First-principles data

Ca2CuGeSi2 in Fmmm, No. 69; r²SCAN; distance to the convex hull: 0.0 meV atom⁻¹; atomization energy per atom: 4.12 eV/atom; density of states at the Fermi energy: 0.13 per eV per atom; bare linear specific-heat coefficient γb: 1.86 mJ/(mol K²); density ρ: 3.66 g/cm³
Ni5AuAg2 in Fmm2, No. 42; PBEsol+DMFT; Sommerfeld parameter γ: 136.00 mJ/(mol K²)
BiMgO(AsO4) in P-1, No. 2; r²SCAN; CV at 50 K: 26.4 J/(mol K); CV at 100 K: 64.0 J/(mol K); CV at 200 K: 119.2 J/(mol K); CV at 298 K: 148.8 J/(mol K); CV at 600 K: 182.4 J/(mol K); CV at 1000 K: 192.8 J/(mol K)
Cs2Te2 in Pbam, No. 55; r²SCAN, harmonic, at constant volume; molar heat capacity at constant volume at 298 K (harmonic, r²SCAN): 98.8 J/(mol K)
NiZn5 in R32, No. 155; PBEsol+DMFT; Sommerfeld parameter γ: 4.896 mJ/(mol K²)
Zr2PdGe2 in P4/mbm, No. 127; r²SCAN; distance to the convex hull: 89 meV atom⁻¹; atomization energy per atom: 5.48 eV/atom; density of states at the Fermi energy: 0.54 per eV per atom; bare linear specific-heat coefficient γb: 6.35 mJ/(mol K²); density ρ: 8.07 g/cm³
TaNb2Sb in P42/mmc; r²SCAN; distance to the convex hull: 1 meV atom⁻¹; atomization energy per atom: 6.14 eV/atom; density of states at the Fermi energy: 0.33 per eV per atom; bare linear specific-heat coefficient γb: 3.08 mJ/(mol K²); density ρ: 11.04 g/cm³; formation energy with SOC: -0.296 eV/atom
Th2Ni17 in P6_3/mmc, No. 194; r²SCAN; distance to the convex hull: 20 meV atom⁻¹; atomization energy per atom: 5.00 eV/atom; density of states at the Fermi energy: 1.11 per eV per atom; bare linear specific-heat coefficient γb: 49.6 mJ/(mol K²); density ρ: 10.2 g/cm³; formation energy with SOC: -0.217 eV/atom
Y8As3PSe4 in R-3m, No. 166; r²SCAN; distance to the convex hull: 2 meV atom⁻¹; atomization energy per atom: 5.44 eV/atom; density of states at the Fermi energy: 0.36 per eV per atom; bare linear specific-heat coefficient γb: 13.4 mJ/(mol K²); density ρ: 5.51 g/cm³
MoW2C in Cmcm, No. 63; PBEsol+DMFT; Sommerfeld parameter γ: 5.384 mJ/(mol K²)
CoNiHg2 in P4/mmm, No. 123; PBEsol+DMFT; Sommerfeld parameter γ: 12.124 mJ/(mol K²)
Sm3Sb5O12 in I-43m, No. 217; r²SCAN; CV at 50 K: 90 J/(mol K); CV at 100 K: 204 J/(mol K); CV at 200 K: 338 J/(mol K); CV at 298 K: 404 J/(mol K); CV at 600 K: 470 J/(mol K); CV at 1000 K: 488 J/(mol K)